DFT results

Crystal  Space group  Method  Result
Sr2PdBi2  C2/m  r2SCAN+rVV10  palladium electric field gradient (Vzz) 3.83 ×10²¹ V/m²; asymmetry parameter of the electric field gradient at Pd 0.62; unsigned quadrupole coupling constant (QCC) of Pd 61.1 MHz; position of the highest-frequency peak in the palladium NQR spectrum 17.2 MHz
Cu3GaGe  Pmmn  r2SCAN meta-GGA  gallium electric field gradient (Vzz) -6.97 ×10²¹ V/m²; asymmetry parameter of the electric field gradient at Ga 1; unsigned quadrupole coupling constant (QCC) of Ga 28.8 MHz; position of the highest-frequency peak in the gallium NQR spectrum 16.6 MHz; germanium electric field gradient (Vzz) -9.34 ×10²¹ V/m²; asymmetry parameter of the electric field gradient at Ge 0.27
C3H3BrN2  P21/c  r2SCAN+rVV10  bromine electric field gradient (Vzz) 75.5 ×10²¹ V/m²; asymmetry parameter of the electric field gradient at Br 0.03; unsigned quadrupole coupling constant (QCC) of Br 563 MHz; position of the highest-frequency peak in the bromine NQR spectrum 282 MHz
ScCrN2  R-3m  r2SCAN meta-GGA  scandium electric field gradient (Vzz) 0.086 ×10²¹ V/m²; asymmetry parameter of the electric field gradient at Sc 0.82; unsigned quadrupole coupling constant (QCC) of Sc 0.455 MHz; position of the highest-frequency peak in the scandium NQR spectrum 0.090 MHz; chromium electric field gradient (Vzz) -0.43 ×10²¹ V/m²; asymmetry parameter of the electric field gradient at Cr 0.79
ZrTi2C3  P-3m1  r2SCAN meta-GGA  zirconium electric field gradient (Vzz) 0.46 ×10²¹ V/m²; asymmetry parameter of the electric field gradient at Zr 0.00; unsigned quadrupole coupling constant (QCC) of Zr 1.94 MHz; position of the highest-frequency peak in the zirconium NQR spectrum 0.583 MHz; titanium electric field gradient (Vzz) -0.14 ×10²¹ V/m²; asymmetry parameter of the electric field gradient at Ti 0.00
TaNbNiP  P21/m  r2SCAN meta-GGA  phosphorus electric field gradient (Vzz) 0.84 ×10²¹ V/m²; asymmetry parameter of the electric field gradient at P 0.59
CsRb2PuI8  P2/m  r2SCAN+U  cesium electric field gradient (Vzz) -3.28 ×10²¹ V/m²; asymmetry parameter of the electric field gradient at Cs 0.31; unsigned quadrupole coupling constant (QCC) of Cs 0.272 MHz; position of the highest-frequency peak in the cesium NQR spectrum 0.058 MHz; rubidium electric field gradient (Vzz) -1.15 ×10²¹ V/m²; asymmetry parameter of the electric field gradient at Rb 0.97
Ba3Pd2Ag  R-3c  r2SCAN meta-GGA  barium electric field gradient (Vzz) 10.4 ×10²¹ V/m²; asymmetry parameter of the electric field gradient at Ba 0.30; unsigned quadrupole coupling constant (QCC) of Ba 59.5 MHz; position of the highest-frequency peak in the barium NQR spectrum 30.2 MHz; palladium electric field gradient (Vzz) -14.3 ×10²¹ V/m²; asymmetry parameter of the electric field gradient at Pd 0.00
CaW2O2(PO4)2  Fddd  r2SCAN+U  phosphorus electric field gradient (Vzz) 1.14 ×10²¹ V/m²; asymmetry parameter of the electric field gradient at P 0.36
K2CaP2O6  C2/m  r2SCAN meta-GGA  potassium electric field gradient (Vzz) 1.08 ×10²¹ V/m²; asymmetry parameter of the electric field gradient at K 0.11; unsigned quadrupole coupling constant (QCC) of K 1.57 MHz; position of the highest-frequency peak in the potassium NQR spectrum 0.787 MHz; calcium electric field gradient (Vzz) 0.60 ×10²¹ V/m²; asymmetry parameter of the electric field gradient at Ca 0.82
Sr3CaMg8  R3m  r2SCAN meta-GGA  calcium electric field gradient (Vzz) 0.09 ×10²¹ V/m²; asymmetry parameter of the electric field gradient at Ca 0.00; unsigned quadrupole coupling constant (QCC) of Ca 0.093 MHz; position of the highest-frequency peak in the calcium NQR spectrum 0.020 MHz
Y3Ni2Zn9  Immm  r2SCAN meta-GGA  nickel electric field gradient (Vzz) -2.19 ×10²¹ V/m²; asymmetry parameter of the electric field gradient at Ni 0.86; unsigned quadrupole coupling constant (QCC) of Ni 8.56 MHz; position of the highest-frequency peak in the nickel NQR spectrum 4.79 MHz
Ba2Ga2Ge2P  C2/m  r2SCAN meta-GGA  barium electric field gradient (Vzz) 11.1 ×10²¹ V/m²; asymmetry parameter of the electric field gradient at Ba 0.07; unsigned quadrupole coupling constant (QCC) of Ba 63.4 MHz; position of the highest-frequency peak in the barium NQR spectrum 31.7 MHz; gallium electric field gradient (Vzz) -4.41 ×10²¹ V/m²; asymmetry parameter of the electric field gradient at Ga 0.87
TaFe2Rh  P4/mmm  r2SCAN meta-GGA  tantalum electric field gradient (Vzz) 1.21 ×10²¹ V/m²; asymmetry parameter of the electric field gradient at Ta 0.00; unsigned quadrupole coupling constant (QCC) of Ta 93.1 MHz; position of the highest-frequency peak in the tantalum NQR spectrum 20.0 MHz; iron electric field gradient (Vzz) 2.95 ×10²¹ V/m²; asymmetry parameter of the electric field gradient at Fe 0.64
Ra2Cu2VF12  P-1  r2SCAN+U  radium electric field gradient (Vzz) -9.97 ×10²¹ V/m²; asymmetry parameter of the electric field gradient at Ra 0.61; copper electric field gradient (Vzz) 20.2 ×10²¹ V/m²; asymmetry parameter of the electric field gradient at Cu 0.94; unsigned quadrupole coupling constant (QCC) of Cu 107 MHz; position of the highest-frequency peak in the copper NQR spectrum 61.0 MHz
Sc2Pt6Al15  Cmcm  r2SCAN meta-GGA  scandium electric field gradient (Vzz) 0.91 ×10²¹ V/m²; asymmetry parameter of the electric field gradient at Sc 0.16; unsigned quadrupole coupling constant (QCC) of Sc 4.87 MHz; position of the highest-frequency peak in the scandium NQR spectrum 1.04 MHz
Fe2RuIr6  P-1  r2SCAN meta-GGA  iron electric field gradient (Vzz) 0.30 ×10²¹ V/m²; asymmetry parameter of the electric field gradient at Fe 0.54; ruthenium electric field gradient (Vzz) 3.67 ×10²¹ V/m²; unsigned quadrupole coupling constant (QCC) of Ru 40.8 MHz; position of the highest-frequency peak in the ruthenium NQR spectrum 10.8 MHz
Sr2Ag2Ga  C2/m  r2SCAN meta-GGA  gallium electric field gradient (Vzz) 4.37 ×10²¹ V/m²; asymmetry parameter of the electric field gradient at Ga 0.03; unsigned quadrupole coupling constant (QCC) of Ga 18.1 MHz; position of the highest-frequency peak in the gallium NQR spectrum 9.03 MHz
AgAuF3  P21/c  r2SCAN meta-GGA  silver electric field gradient (Vzz) 6.69 ×10²¹ V/m²; asymmetry parameter of the electric field gradient at Ag 0.36
C8H4F4N2O  P-1  r2SCAN+rVV10  oxygen electric field gradient (Vzz) 11.3 ×10²¹ V/m²; asymmetry parameter of the electric field gradient at O 0.94; unsigned quadrupole coupling constant (QCC) of O 7.01 MHz; position of the highest-frequency peak in the oxygen NQR spectrum 1.87 MHz
KYHP3O10  P-1  r2SCAN meta-GGA  potassium electric field gradient (Vzz) -2.20 ×10²¹ V/m²; asymmetry parameter of the electric field gradient at K 0.75; unsigned quadrupole coupling constant (QCC) of K 3.20 MHz; position of the highest-frequency peak in the potassium NQR spectrum 1.74 MHz; yttrium electric field gradient (Vzz) -3.00 ×10²¹ V/m²; asymmetry parameter of the electric field gradient at Y 0.84
YAlSi  Cmcm  r2SCAN meta-GGA  silicon electric field gradient (Vzz) -2.18 ×10²¹ V/m²; asymmetry parameter of the electric field gradient at Si 0.88
KCrVCl6  P-31c  r2SCAN+U+rVV10  chlorine electric field gradient (Vzz) -9.89 ×10²¹ V/m²; asymmetry parameter of the electric field gradient at Cl 0.96; unsigned quadrupole coupling constant (QCC) of Cl 19.5 MHz; position of the highest-frequency peak in the chlorine NQR spectrum 11.2 MHz
K2AgCuF6  Fm-3m  r2SCAN+U  potassium electric field gradient (Vzz) 0.00 ×10²¹ V/m²; silver electric field gradient (Vzz) 0.162 ×10²¹ V/m²; asymmetry parameter of the electric field gradient at Ag 0.00; copper electric field gradient (Vzz) 0.036 ×10²¹ V/m²; asymmetry parameter of the electric field gradient at Cu 0.00; unsigned quadrupole coupling constant (QCC) of Cu 0.192 MHz